First-principles data

* trigonal K3Mg2MnF9 (P-3m1): r²SCAN+U net spin moment 0.33 μB/atom
* orthorhombic Fe2InPb (Imm2): r²SCAN net spin moment 1.25 μB/atom
* orthorhombic Mn2Fe2PdNi (Amm2): r²SCAN net spin moment 2.22 μB/atom
* BaYCo2O5 (P4/mmm), spins alternating (001) planes: r²SCAN net spin moment 0.00 μB/atom
* rhombohedral Ni2GaGeO6 (R3): r²SCAN+U net spin moment 0.30 μB/atom
* monoclinic Ce(SO4)(OH) (P21/c): r²SCAN+U net spin moment 0.12 μB/atom
* orthorhombic Nb7VO20 (Immm): r²SCAN net spin moment 0.00 μB/atom
* monoclinic ordered Cd0.25Zn0.75O (P21): r²SCAN+rVV10 net spin moment 0.00 μB/atom